First-principles data

Task: estimate the DFT-r2SCAN result for BaTaO2N [#123].
Answer: magnetization M 0.00 μB/atom

Task: estimate the DFT-PBEsol result for the (110) surface of Pt3Ni5 [P4/mmm] (9.4 Å film).
Answer: magnetization M 0.56 μB/atom

Q: What does r²SCAN+D3 give for Ba6N [Pnma] (remark: the magnetic order is undecided)?
A: The magnetization M is 0.15 μB/atom.

Task: estimate the DFT-r2SCAN result for V6MoRh5 [P2/m].
Answer: magnetization M 0.00 μB/atom